DFT results

formula	space group	method	remark	result
Li12Si2B3	P6/mmm	DFT-PBE	-	conventional cell volume (Z = 1) 238.2 Å³
indium chromium nickel selenide InCr4NiSe8	F-43m	DFT-r2SCAN	-	unit cell volume (Z = 4) 1192 Å³
ordered Sb2S0.5Se0.5Te2	R3m	r²SCAN+rVV10	-	unit cell volume (hexagonal axes, 30 atoms) 909.7 Å³; volume per atom 30.32 Å³
Ag	Fm-3m	DFT-r2SCAN	-	unit-cell volume (4 atoms) 69.26 Å³; volume per atom 17.32 Å³
CrVO3(OH)	Pm	r²SCAN+U	-	cell volume V (Z = 1) 62.37 Å³
intermetallic Ta6W	C2/m	SevenNet-l3i5 (machine-learned potential)	-	cell volume V (Z = 2) 252.5 Å³
TiFe3As4	Pm	DFT-r2SCAN	-	unit-cell volume (Z = 1) 123.1 Å³; volume per atom 15.39 Å³
NaIO3	P63	DFT-r2SCAN	-	volume of the conventional unit cell 166.1 Å³; number of formula units Z 2
Ag2C2N2SeS	Pm	DFT-PBEsol	-	unit cell volume 184.3 Å³; number of atoms in the cell 8; volume per atom 23.03 Å³
indium aluminum oxide InAlO3	R-3c	DFT-PBE	-	unit cell volume (hexagonal axes, Z = 6) 310.6 Å³
C54H58Si2	P-1	PET-OMAD-S+D3(BJ) (machine-learned potential)	-	volume of the conventional unit cell (Z = 1) 1004 Å³; volume per atom 8.807 Å³
intermetallic Pd2Al	C2/m	HISS	-	conventional cell volume 176.1 Å³; number of atoms in the cell 12
Al4TiO8	C2/m	DFT-r2SCAN	-	volume of the conventional unit cell (26 atoms) 264.4 Å³
VPd6Au2	C2/m	DFT-PBEsol	-	cell volume (Z = 2) 267.1 Å³
intermetallic MnPd6In	I4mm	MACE-MPA-0 (machine-learned potential)	-	conventional cell volume (16 atoms) 254.9 Å³
sodium niobium fluoride NaNbF3	Imma	N12	doubtful: the cells may be in different spin or electronic states, so their differences needn't come from the stated change	unit-cell volume (20 atoms) 246.5 Å³; volume per atom 12.32 Å³
ScAuH2F2	R3m	vdW-DF-cx	-	unit cell volume (hexagonal axes) 234.7 Å³; number of atoms in the cell 18
lanthanum indium sulfide La3InS6	Cmc21	r²SCAN+rVV10	-	unit cell volume (40 atoms) 1068 Å³
intermetallic Ti2CuPdGa2	P-6m2	SCAN	-	unit cell volume 87.44 Å³; number of atoms in the cell 6
Ti3Cu3SiGe2	P-62m	DFT-HSE06	-	unit-cell volume (Z = 1) 127.2 Å³; volume per atom 14.14 Å³
MgBeAsH	P3m1	DFT-PBEsol	-	volume of the unit cell (Z = 1) 50.91 Å³
intermetallic TaSn	Cmmm	HSEsol	-	unit cell volume (12 atoms) 269.0 Å³
Ga3As2Sb	P3m1	PBE+D3(BJ)	-	unit-cell volume (Z = 1) 150.1 Å³; volume per atom 25.02 Å³
titanium arsenide TiAs	P63/mmc	DFT-r2SCAN	-	unit cell volume (8 atoms) 138.2 Å³; volume per atom 17.28 Å³
La2Ni3	P-3m1	DFT-HSE06	-	unit cell volume (Z = 1) 115.9 Å³; volume per atom 23.18 Å³
intermetallic PdAg2Cd	I4/mmm	DFT-PBEsol	-	cell volume V 132.7 Å³; number of formula units Z 2
MgCd2Se3	Cc	DFT-r2SCAN	-	unit-cell volume 670.6 Å³; number of atoms in the cell 24
zirconium nitride ZrN	P63/mmc	PET-MAD-S 1.6 (machine-learned potential)	-	unit-cell volume 48.07 Å³; number of atoms in the cell 4; volume per atom 12.02 Å³
YSeH	P-6m2	AM05	-	cell volume V 48.61 Å³; number of formula units Z 1
sodium tin antimonide NaSnSb	R3m	PET-OMat-S+D3(BJ) (machine-learned potential)	-	cell volume V (hexagonal axes) 274.1 Å³; number of formula units Z 3
BaHgF4	R-3m	WC	-	cell volume (hexagonal axes) 303.2 Å³; number of formula units Z 3; volume per atom 16.85 Å³
sodium cobalt nickel germanide Na2CoNiGe2	P-4m2	DFT-r2SCAN	-	unit cell volume 109.4 Å³; number of formula units Z 1